Simulation summary

PbInMg14 in P4/mmm by r²SCAN => total spin moment 0.00 μB/formula unit
Ni2K6O5 in C2/m by r²SCAN => magnetic moment 0.00 μB/formula unit
Fe15Mn2Y2 in R-3m by r²SCAN => net magnetic moment 44.68 μB/formula unit
SrCdSe2O8 in P321 by r²SCAN => total magnetic moment per formula unit 0.00 μB
Bi3SbSe3 in P21/m by r²SCAN+rVV10 => total spin moment 0.00 μB/formula unit
MgAl2S4 in P63mc by r²SCAN+rVV10 => M_tot 0.00 μB per formula unit
AlGaMn2Ge2 in P4mm by GGA-PBEsol (remark: another spin order may be lower) => magnetic moment per formula unit 3.4 μB
Ni3MnRb4F12 in R-3m by r²SCAN (remark: another spin order may be lower) => net magnetisation per formula unit 1.0 Bohr magnetons
BiEu2Na3S6 in C2/m by r²SCAN+SOC (remark: another spin order may be lower) => net magnetic moment 11.96 μB/formula unit
VLiF3 in R32 by r²SCAN+rVV10 => magnetic moment 0.00 μB per formula unit
Pt9Sc7Ca3 in R3m by r²SCAN => total spin moment per formula unit 0.00 μB
silver bismuth tetraiodide in P2/c by r²SCAN+D4 => magnetic moment 0.00 μB per formula unit